| Crystal | Space group | Case | Method | Remark | Result |
|---|---|---|---|---|---|
| Po3P2 | R-3m, #166 | - | rev-vdW-DF2 | - | formation energy 0.2 eV per atom |
| LaAlO3 | Cmcm, #63 | Mg replacing La, site 8e at 0.33 0 0 | r2SCAN with HSE06 band edges | - | zero phonon line (electron capture at charge 0) 4.56 eV; relaxation energy (electron capture at charge 0) 1.33 eV; mean phonon energy (electron capture at charge 0) 54 meV; lower bound on the Huang Rhys factor (electron capture at charge 0) 24.5; classical barrier to nonradiative capture (electron capture at charge 0) 1.97 eV; emission peak if radiative (electron capture at charge 0) 3.23 eV |
| YInNb2O8 | P2, #3 | - | r²SCAN | - | mean distance from In to its 6 nearest neighbours 2.195 Å; mean distance from Y to its 6 nearest neighbours 2.277 Å |
| ordered IrNiGe1.5Si0.5 | Pm, #6 | -1.5% biaxial strain in the (010) plane | PET-MAD-S 1.6 (machine-learned potential) | - | volume 14 Å³ per atom |
| 4H-SiC | - | Sc replacing C, site 2b at 1/3 2/3 0.44 | HSE | further charges may be stable | emission width at 300 K (hole capture at charge -1) 0.42 eV |
| PbS | Pnma, #62 | holes | HSE06 with spin–orbit coupling | - | Seebeck coefficient at 900 K (doping 1e+18 per cm³) 670 μV/K; Seebeck coefficient at 900 K (doping 1e+19 per cm³) 474 μV/K; Seebeck coefficient at 900 K (doping 1e+20 per cm³) 286 μV/K; Seebeck coefficient at 900 K (doping 1e+21 per cm³) 142 μV/K |
| PbTe2 | Pa-3, #205 | holes | HSE06 with spin–orbit coupling | - | Seebeck coefficient at 900 K (doping 1e+18 per cm³) 82 μV/K; Seebeck coefficient at 900 K (doping 1e+19 per cm³) 110 μV/K; Seebeck coefficient at 900 K (doping 1e+20 per cm³) 114 μV/K |
| NbCl4 | C2/m | - | r2SCAN+rVV10 | - | mean on site force constant (Nb) 296 N/m; mean on site force constant (Cl) 106 N/m |
| AgZn2AlSe4 | I-42m, #121 | Li replacing Zn | r2SCAN with HSE06 band edges | further charges may be stable | transition level above valence band (0/-1) 0.49 eV; transition level below conduction band (0/-1) 1.72 eV |
| Cs2RhOCl5 | Cmcm | - | r2SCAN+rVV10 | - | electrons per atom (filled shells, Cs 5p) 6.0; band centre from the valence band top (filled shells, Cs 5p) -6.00 eV; electrons per atom (filled shells, Rh 4d) 7.1; band centre from the valence band top (filled shells, Rh 4d) -3.13 eV; electrons per atom (filled shells, O 2p) 4.4; band centre from the valence band top (filled shells, O 2p) -3.21 eV |
| K3(S2O7)(HSO4) | P21/c | - | r²SCAN | - | hole mass (along b) 18 m_e |
| Pb(BF4)2 | C2/m, #12 | - | r²SCAN | - | electron density of states mass 1.1 m_e; effective density of conduction states at 300 K 2.9e+19 per cm³; distance to the next conduction band 1.47 eV; hole mass 4.5 m_e; hole density of states mass 9.4 m_e; effective density of valence states at 300 K 7.3e+20 per cm³ |